Simulation summary

GGA-PBEsol run on chalcopyrite CuInSe2 finished: unit cell volume = 384.5 Å³, number of formula units Z = 4
r2SCAN+D3(BJ) run on Sr2AgZn (Amm2) finished: unit cell volume (Z = 2) = 246.6 Å³, volume per atom = 30.83 Å³
GGA-PBEsol run on HfZn (Pm-3m) finished: unit cell volume = 34.54 Å³, number of atoms in the cell = 2
r²SCAN run on LiMgAl3TiSi2O12 (P21) finished: unit cell volume = 426.8 Å³, number of atoms in the cell = 40
PBE+D3(BJ) run on ordered MoS0.25Se1.75 (Pm) finished: unit cell volume = 233.2 Å³, number of atoms in the cell = 12
r2SCAN+rVV10 run on SrNiO3 (Pnma) finished: unit cell volume (20 atoms) = 236.8 Å³
r²SCAN run on Ti3Se (Cmcm) finished: unit cell volume (16 atoms) = 260.5 Å³
GGA-PBE run on AuCd-type MoPt finished: unit cell volume (4 atoms) = 61.52 Å³
r2SCAN+rVV10 run on SrBiO2Cl (Cmcm) finished: unit cell volume = 391.0 Å³, number of atoms in the cell = 20
r²SCAN run on Zr2Mn12P7 (P-6) finished: unit cell volume (Z = 1) = 274.7 Å³
MACE-MPA-0 (machine-learned potential) run on Ag2GeO3 (Cmc21) finished: unit cell volume (Z = 4) = 361.0 Å³
HSE run on Pb2SnNbO6 (R3m) finished: unit cell volume (hexagonal axes, 30 atoms) = 441.1 Å³
PET-OMAD-S+D3(BJ) (machine-learned potential) run on CdHg4Te5 (I-4m2) finished: unit cell volume = 665.7 Å³, number of formula units Z = 2
MACE-MPA-0 (machine-learned potential) run on CaCu2O2 (I41/amd) finished: unit cell volume = 271.8 Å³, number of atoms in the cell = 20, volume per atom = 13.59 Å³
r²SCAN run on Sr3PbNiO6 (R-3c) finished: unit cell volume (hexagonal axes) = 926.6 Å³, number of atoms in the cell = 66, volume per atom = 14.04 Å³
GGA-PBEsol run on ScGe3O6H3 (R3m) finished: unit cell volume (hexagonal axes, Z = 3) = 526.4 Å³, volume per atom = 13.50 Å³